Simulation summary

KPt2S3 in R-3m; r2SCAN; unit cell volume (hexagonal axes) 835.6 Å³; number of formula units Z 6
Sc3In2Al2N7 in R3m; r2SCAN; cell volume (hexagonal axes) 455.3 Å³; number of formula units Z 3
YbPd3S4 in Pm-3n; r2SCAN; unit cell volume 294.6 Å³; number of atoms in the cell 16
Y<sub>2</sub>PBi in #129; LDA; cell volume V (8 atoms) 226.8 Å³